Computed values

[r2SCAN meta-GGA] Al2 Fe1 Pd1 Pt2 Ti2 (No. 115): occupation n_5d per Pt atom = 8.9, barycentre of the filled part of the Pt 5d band referenced to the Fermi energy = -4.56 eV, occupation n_3p per Al atom = 2.5, barycentre of the filled part of the Al 3p band referenced to the Fermi energy = -3.91 eV
[r2SCAN meta-GGA] Al1 Ga1 La2 Pd4 (No. 164): occupation n_5d per La atom = 2.0, barycentre of the filled part of the La 5d band referenced to the Fermi energy = -2.54 eV, occupation n_4f per La atom = 0.2, barycentre of the filled part of the La 4f band referenced to the Fermi energy = -2.37 eV, occupation n_4d per Pd atom = 9.3, barycentre of the filled part of the Pd 4d band referenced to the Fermi energy = -3.47 eV
[r2SCAN meta-GGA] Al8 Ir1 La2 (No. 123): occupation n_5d per La atom = 2.9, barycentre of the filled part of the La 5d band referenced to the Fermi energy = -2.41 eV, occupation n_4f per La atom = 0.1, barycentre of the filled part of the La 4f band referenced to the Fermi energy = -1.55 eV, occupation n_5d per Ir atom = 8.2, barycentre of the filled part of the Ir 5d band referenced to the Fermi energy = -3.50 eV
[r2SCAN+rVV10] Ag1 Ba2 Cl1 O2 (No. 166): occupation n_4d per Ag atom = 9.6, barycentre of the filled part of the Ag 4d band referenced to the valence band edge E_v = -2.77 eV, occupation n_5p per Ba atom = 5.9, barycentre of the filled part of the Ba 5p band referenced to the valence band edge E_v = -11.01 eV, occupation n_2p per O atom = 5.3, barycentre of the filled part of the O 2p band referenced to the valence band edge E_v = -1.47 eV
[r2SCAN meta-GGA] Al3 La1 Pd2 (No. 191): occupation n_3p per Al atom = 2.2, barycentre of the filled part of the Al 3p band referenced to the Fermi energy = -3.11 eV
[r2SCAN meta-GGA] Ca12 Sn1 Zn6 (No. 204): occupation n_3d per Zn atom = 10, barycentre of the filled part of the Zn 3d band referenced to the Fermi energy = -7.39 eV, occupation n_5s per Sn atom = 1.8, barycentre of the filled part of the Sn 5s band referenced to the Fermi energy = -7.08 eV, occupation n_5p per Sn atom = 4.5, barycentre of the filled part of the Sn 5p band referenced to the Fermi energy = -1.72 eV
[r2SCAN meta-GGA] Li4PtGeO6 (C2): occupation n_2p per O atom = 5.1, barycentre of the filled part of the O 2p band referenced to the valence band edge E_v = -3.24 eV
[r2SCAN meta-GGA] Co1 Ni1 Si4 Th2 (No. 38): occupation n_6d per Th atom = 3.0, barycentre of the filled part of the Th 6d band referenced to the Fermi energy = -3.11 eV, occupation n_5f per Th atom = 0.6, barycentre of the filled part of the Th 5f band referenced to the Fermi energy = -1.92 eV, occupation n_3d per Co atom = 8.0, barycentre of the filled part of the Co 3d band referenced to the Fermi energy = -1.79 eV
[r2SCAN meta-GGA] SrNb2As2 (I4/mmm): occupation n_4d per Nb atom = 4.3, barycentre of the filled part of the Nb 4d band referenced to the Fermi energy = -2.21 eV, occupation n_4s per As atom = 1.6, barycentre of the filled part of the As 4s band referenced to the Fermi energy = -11.31 eV, occupation n_4p per As atom = 4.0, barycentre of the filled part of the As 4p band referenced to the Fermi energy = -3.37 eV
[r2SCAN meta-GGA] B1 Ba1 Ge2 Ru2 (No. 123): occupation n_4p per Ge atom = 2.9, barycentre of the filled part of the Ge 4p band referenced to the Fermi energy = -3.19 eV, occupation n_2p per B atom = 2.2, barycentre of the filled part of the B 2p band referenced to the Fermi energy = -4.28 eV
[r2SCAN meta-GGA] O9 Si3 Sn1 Sr1 (No. 188): occupation n_2p per O atom = 5.2, barycentre of the filled part of the O 2p band referenced to the valence band edge E_v = -2.53 eV
[r2SCAN meta-GGA] Nb6 Te8 Zn1 (No. 147): occupation n_5p per Te atom = 4.2, barycentre of the filled part of the Te 5p band referenced to the Fermi energy = -3.58 eV
[r2SCAN meta-GGA] Mn8 Nb3 Rh1 (No. 156): occupation n_4d per Nb atom = 4.4, barycentre of the filled part of the Nb 4d band referenced to the Fermi energy = -2.10 eV, occupation n_3d per Mn atom = 5.7, barycentre of the filled part of the Mn 3d band referenced to the Fermi energy = -2.99 eV, occupation n_4d per Rh atom = 8.3, barycentre of the filled part of the Rh 4d band referenced to the Fermi energy = -2.71 eV
[r2SCAN meta-GGA] Zr5Au3S (P63/mcm): occupation n_4d per Zr atom = 3.1, barycentre of the filled part of the Zr 4d band referenced to the Fermi energy = -2.17 eV, occupation n_5d per Au atom = 9.5, barycentre of the filled part of the Au 5d band referenced to the Fermi energy = -5.23 eV, occupation n_3p per S atom = 4.4, barycentre of the filled part of the S 3p band referenced to the Fermi energy = -5.86 eV
[r2SCAN meta-GGA] Mn4GaSnC2 (P-6m2): occupation n_5s per Sn atom = 1.5, barycentre of the filled part of the Sn 5s band referenced to the Fermi energy = -7.88 eV, occupation n_5p per Sn atom = 2.8, barycentre of the filled part of the Sn 5p band referenced to the Fermi energy = -4.53 eV, occupation n_2p per C atom = 3.4, barycentre of the filled part of the C 2p band referenced to the Fermi energy = -5.39 eV
[r2SCAN+U] Cl2 Cu3 O4 Sr2 (No. 139): occupation n_3d per Cu atom = 9.2, barycentre of the filled part of the Cu 3d band referenced to the valence band edge E_v = -4.14 eV, occupation n_2p per O atom = 5.3, barycentre of the filled part of the O 2p band referenced to the valence band edge E_v = -3.32 eV, occupation n_3p per Cl atom = 5.8, barycentre of the filled part of the Cl 3p band referenced to the valence band edge E_v = -3.60 eV
[r2SCAN meta-GGA] Al1 In5 La6 (No. 71): occupation n_5d per La atom = 2.2, barycentre of the filled part of the La 5d band referenced to the Fermi energy = -1.77 eV, occupation n_4f per La atom = 0.1, barycentre of the filled part of the La 4f band referenced to the Fermi energy = -1.00 eV, occupation n_5s per In atom = 1.2, barycentre of the filled part of the In 5s band referenced to the Fermi energy = -5.38 eV
[r2SCAN+rVV10] Cl2 Fe1 Mn1 Y2 (No. 156): occupation n_4d per Y atom = 1.9, barycentre of the filled part of the Y 4d band referenced to the Fermi energy = -2.76 eV, occupation n_3d per Mn atom = 5.8, barycentre of the filled part of the Mn 3d band referenced to the Fermi energy = -2.65 eV, occupation n_3d per Fe atom = 6.8, barycentre of the filled part of the Fe 3d band referenced to the Fermi energy = -2.73 eV
[r2SCAN+U] Ba3 Mn2 O9 Ta1 (No. 12): occupation n_5p per Ba atom = 5.9, barycentre of the filled part of the Ba 5p band referenced to the valence band edge E_v = -10.61 eV, occupation n_3d per Mn atom = 4.9, barycentre of the filled part of the Mn 3d band referenced to the valence band edge E_v = -4.09 eV, occupation n_5d per Ta atom = 2.5, barycentre of the filled part of the Ta 5d band referenced to the valence band edge E_v = -4.17 eV
[r2SCAN meta-GGA] Ni8 Si1 (No. 139): occupation n_3d per Ni atom = 8.8, barycentre of the filled part of the Ni 3d band referenced to the Fermi energy = -2.23 eV, occupation n_3p per Si atom = 3.1, barycentre of the filled part of the Si 3p band referenced to the Fermi energy = -5.18 eV
[r2SCAN meta-GGA] Mn1 Sn2 Ti8 (No. 71): occupation n_5p per Sn atom = 3.4, barycentre of the filled part of the Sn 5p band referenced to the Fermi energy = -3.20 eV
[r2SCAN meta-GGA] Co1 Ru1 Si2 Y2 (No. 115): occupation n_4d per Y atom = 2.1, barycentre of the filled part of the Y 4d band referenced to the Fermi energy = -2.14 eV, occupation n_3d per Co atom = 8.0, barycentre of the filled part of the Co 3d band referenced to the Fermi energy = -1.71 eV, occupation n_4d per Ru atom = 7.5, barycentre of the filled part of the Ru 4d band referenced to the Fermi energy = -2.85 eV
[r2SCAN+rVV10] As1 Ba1 Mg1 Sb1 Sr1 (No. 36): occupation n_4s per As atom = 1.8, barycentre of the filled part of the As 4s band referenced to the valence band edge E_v = -9.80 eV, occupation n_4p per As atom = 4.9, barycentre of the filled part of the As 4p band referenced to the valence band edge E_v = -1.66 eV
[r2SCAN meta-GGA] CaY2Ag (P4mm): occupation n_4d per Y atom = 2.1, barycentre of the filled part of the Y 4d band referenced to the Fermi energy = -1.09 eV, occupation n_4d per Ag atom = 9.8, barycentre of the filled part of the Ag 4d band referenced to the Fermi energy = -5.12 eV